Compound & Symmetry & Functional & Result \\
\hline
Mg3SnO4 & Cm & MACE-MPA-0 (machine-learned potential) & unit cell volume 444.8 Å³; number of formula units Z 4; volume per atom 13.90 Å³ \\
HfMnRhGe & F-43m, no. 216 & HSE06 hybrid DFT & volume of the unit cell (Z = 4) 230.6 Å³ \\